Calculated properties

At the r²SCAN level, SrCaCuO3 (C2/m) shows an elastic shear modulus of 64.7 GPa, a Young's modulus of 164 GPa, a Poisson coefficient of 0.26, a mass density of 4.93 g/cm³, a bulk modulus B of 113 GPa and a universal anisotropy factor AU of 0.54.

At the r²SCAN level, Ba2Pt6SnB (R-3m) shows an elastic shear modulus of 32.7 GPa, a Young's modulus of 89.7 GPa, a Poisson coefficient of 0.37, a mass density of 12.9 g/cm³, a bulk modulus B of 113 GPa and a universal anisotropy factor AU of 0.86.

At the r²SCAN+U level, InV7O18 (P-1) shows an elastic shear modulus of 25 GPa and a Young's modulus of 61 GPa.

According to r²SCAN, Zr6NiSi2 (P-62m) has an elastic shear modulus of 62.4 GPa, a Young's modulus of 161 GPa, a Poisson coefficient of 0.29, a mass density of 6.32 g/cm³, a bulk modulus B of 126 GPa and a universal anisotropy factor AU of 0.17.

At the r²SCAN+rVV10 level, Y2TeSe2 (Immm) shows an elastic shear modulus of 24.2 GPa, a Young's modulus of 61.2 GPa, a Poisson coefficient of 0.27, a mass density of 4.86 g/cm³, a bulk modulus B of 40.9 GPa and a universal anisotropy factor AU of 1.6.

According to r²SCAN, SrLaMgZn (F-43m) has an elastic shear modulus of 19.5 GPa, a Young's modulus of 48.6 GPa, a Poisson coefficient of 0.25, a mass density of 4.29 g/cm³, a bulk modulus B of 32.0 GPa and a universal anisotropy factor AU of 0.65.

At the r²SCAN level, Ta12O29 (C2/m) shows an elastic shear modulus of 70.4 GPa, a Young's modulus of 189 GPa, a Poisson coefficient of 0.34, a mass density of 7.65 g/cm³, a bulk modulus B of 196 GPa and a universal anisotropy factor AU of 1.3.

According to r²SCAN+U, TiO (P63/mmc) has an elastic shear modulus of 150 GPa and a Young's modulus of 343 GPa.

At the r²SCAN+rVV10 level, Ba3BiN (Pm-3m) shows an elastic shear modulus of 29.8 GPa, a Young's modulus of 72.0 GPa, a Poisson coefficient of 0.21, a mass density of 6.30 g/cm³, a bulk modulus B of 41.2 GPa and a universal anisotropy factor AU of 0.04.

According to r²SCAN, AgNbTeO6 (P-31c) has an elastic shear modulus of 22.1 GPa, a Young's modulus of 60.7 GPa, a Poisson coefficient of 0.37, a mass density of 5.72 g/cm³, a bulk modulus B of 57.5 GPa and a universal anisotropy factor AU of 4.1.

According to r²SCAN, Pd14InBi (P4/mmm) has an elastic shear modulus of 40.3 GPa, a Young's modulus of 112 GPa, a Poisson coefficient of 0.39, a mass density of 12 g/cm³, a bulk modulus B of 168 GPa and a universal anisotropy factor AU of 2.5.

At the PBEsol level, Co21Ge2B6 (Fm-3m) shows an elastic shear modulus of 103 GPa and a Young's modulus of 272 GPa.

At the r²SCAN+U+rVV10 level, Ni3Ti5Cl24 (P-31m) shows an elastic shear modulus of 9 GPa and a Young's modulus of 23 GPa.

According to r²SCAN, TiMnCo2Ir2Al2 (P-4m2) has an elastic shear modulus of 107 GPa, a Young's modulus of 274 GPa, a Poisson coefficient of 0.28, a mass density of 10.5 g/cm³, a bulk modulus B of 207 GPa and a universal anisotropy factor AU of 0.68.

At the r²SCAN+rVV10 level, Sr4Ti3O10 (I4/mmm) shows an elastic shear modulus of 102 GPa and a Young's modulus of 253 GPa.

According to r²SCAN, CsCl-type YPd has an elastic shear modulus of 34 GPa and a Young's modulus of 92 GPa.